Computed values

Formula	Symmetry	System	Method	Remark	Result
crystalline Zr on top of ZrO2	-	-	r2SCAN	a learned potential made the glass	vacuum work function of the electrode cleaved from the insulator 3.903 eV; rigid work of separation 4.305 J/m^2
Ca4Sn2S3O5	Pm	-1% biaxial strain in the (001) plane	WC	doubtful	directional harmonic mean hole mass ⟨1/mh*⟩⁻¹ 0.749 mₑ
stannite Cu2HgGeS4	-	(001) slab, half a plane of Cu termination above 2 S	r2SCAN	-	azimuthally averaged tensile surface stress -0.1 N/m
amorphous AlBON (24.8 at.% Al, 19.5 at.% B, 34 at.% O and 21.7 at.% N)	-	-	r2SCAN+rVV10	a learned potential made the glass	mass per unit volume 2.681 g cm⁻³; Young's modulus 134.403 GPa; average cation coordination 3.757; average nearest-neighbor bond length 1.694 Å; energy of formation -2.164 eV atom⁻¹
Si4BC4P	R3m	-	HSE06 with spin-orbit coupling where it matters, at 300 K	-	m*_DOS,h (HSE06) 1.39 mₑ
RbO3	P2_1/c	(010) slab, O termination above O and Rb2O2, from the bulk band edges	r2SCAN	-	conduction band minimum below the vacuum level 3.6 eV
Pb3Zn3S4Te2	P3m1	-	PBEsol	-	formation energy from the elements -0.4 eV atom⁻¹
YAuO2	R-3m	-	MACE-MPA-0 (machine-learned potential)	-	mean atomic volume 17 Å3/atom